Task: estimate the r2SCAN result for MnFe3Pt (space group I4mm) (remark: another spin order may be lower).
Answer: magnetic moment per formula unit 12.56 μB

Q: What does HSE06 give for scheelite-type YAsO4 (space group I41/a)?
A: The total spin moment is 0.00 μB per formula unit.

Q: What does HSE06 give for Ni5Co2Cu4 (space group Cm) (remark: another spin order may be lower)?
A: The total magnetic moment is 7.78 μB per formula unit.

Task: estimate the r²SCAN+rVV10 result for TlGdSiSe4 (space group P21).
Answer: total magnetic moment 0.00 μB per formula unit